We ran DFT-r2SCAN on CsCl-type ScPd and found that its net moment is 0.00 μB/formula unit.
We ran DFT-r2SCAN on Zn2Be3O3Te2 (P321) and found that its net moment is 0.00 μB/formula unit.
When tetragonal GeIr2O6 (P-42_1m, #113) is calculated with DFT-r2SCAN, the net moment is 0.00 μB/formula unit.
When rhombohedral CsGa7 (R-3m, #166) is calculated with DFT-r2SCAN, the net moment is 0.00 μB/formula unit.
We ran DFT-r2SCAN on monoclinic VFeP (P2_1/m, #11) and found that its net moment is 0.00 μB/formula unit.
We ran DFT-r2SCAN on La2Ni2Te (R-3m) and found that its net moment is 0.00 μB/formula unit.
We ran r2SCAN+U+rVV10 on monoclinic MnWO4 (P2/c, #13) and found that its net moment is 0.00 μB/formula unit.
We ran vdW-DF3-opt2 on monoclinic BiBrCl6 (C2, #5) and found that its net moment is 0.00 μB/formula unit.
We ran DFT-r2SCAN on IrGe (Pnma) and found that its net moment is 0.00 μB/formula unit.
We ran DFT-PBE on cubic MnS2 (Pa-3, #205) (remark: other calculations of this phase find no net moment) and found that its net moment is 1.01 μB/formula unit.
We ran r2SCAN+U on triclinic BaSrYWO6 (P-1, #2) and found that its net moment is 0.00 μB/formula unit.
When rhombohedral BiVF6 (R-3, #148) is calculated with PBEsol+SOC (remark: another spin order may be lower), the net moment is 1.98 μB/formula unit.
When orthorhombic CdO2 (Pnnm, #58) is calculated with r2SCAN+rVV10, the net moment is 0.00 μB/formula unit.
When orthorhombic KCuS (Pnma, #62) is calculated with DFT-PBEsol, the net moment is 0.00 μB/formula unit.
When monoclinic CuFeV2O7 (C2, #5) is calculated with DFT-PBEsol (remark: other calculations of this phase find no net moment), the net moment is 4.84 μB/formula unit.
When LiWIr2 (R3m) is calculated with DFT-r2SCAN, the net moment is 0.00 μB/formula unit.
We ran PBEsol+U+SOC on tetragonal Ca2NiN2 (I4/mmm, #139) and found that its net moment is 0.00 μB/formula unit.
We ran r2SCAN+rVV10 on defect chalcopyrite MgGa2Se4 and found that its net moment is 0.00 μB/formula unit.
We ran r2SCAN+U on VBO3 (P21/m) and found that its net moment is 2.0 μB/formula unit.
When Pb2FeTaO6 (P4/mmm) is calculated with DFT-r2SCAN (remark: not the ground state), the net moment is 4.84 μB/formula unit.
When L12 ScPt3 is calculated with revTPSS, the net moment is 0.00 μB/formula unit.
When schafarzikite (FeSb2O4) is calculated with r2SCAN+U (remark: in its own antiferromagnetic order), the net moment is 0.00 μB/formula unit.
When orthorhombic Zr5Ir5Bi3Sb2 (Imm2, #44) is calculated with r2SCAN+D4, the net moment is 0.00 μB/formula unit.
We ran DFT-r2SCAN on zinc-blende BeSe (F-43m, #216) and found that its net moment is 0.00 μB/formula unit.